Mg3Hg2Se5 (I-4m2) by r²SCAN => powder d$_{eff}$ 33.5 pm/V, maximum second-order NLO coefficient d for co-polarized fundamental and SH waves 45.7 pm/V, nonlinear optical Miller delta δ$_{M}$ 0.223 pm/V
In2Te2Se (I41md) by r²SCAN => powder d$_{eff}$ 10.9 pm/V, maximum second-order NLO coefficient d for co-polarized fundamental and SH waves 15.6 pm/V, nonlinear optical Miller delta δ$_{M}$ 0.087 pm/V
orthorhombic Ba$_{2}$YInSe$_{5}$ (Cmc2$_{1}$, No. 36) by r²SCAN => powder d$_{eff}$ 13.3 pm/V, maximum second-order NLO coefficient d for co-polarized fundamental and SH waves 23.8 pm/V, nonlinear optical Miller delta δ$_{M}$ 0.101 pm/V
orthorhombic LaSi$_{3}$N$_{5}$ (P2$_{1}$2$_{1}$2$_{1}$, No. 19) by r²SCAN => powder d$_{eff}$ 2.48 pm/V, maximum second-order NLO coefficient d for co-polarized fundamental and SH waves 3.39 pm/V, nonlinear optical Miller delta δ$_{M}$ 0.039 pm/V
triclinic ZnIn$_{2}$Te$_{3}$S (P1, No. 1) by r²SCAN => powder d$_{eff}$ 65.0 pm/V, maximum second-order NLO coefficient d for co-polarized fundamental and SH waves 107 pm/V, nonlinear optical Miller delta δ$_{M}$ 0.183 pm/V
orthorhombic Bi$_{3}$AlO$_{6}$ (Cmc2$_{1}$, No. 36) by r²SCAN => powder d$_{eff}$ 5.01 pm/V, maximum second-order NLO coefficient d for co-polarized fundamental and SH waves 6.31 pm/V, nonlinear optical Miller delta δ$_{M}$ 0.053 pm/V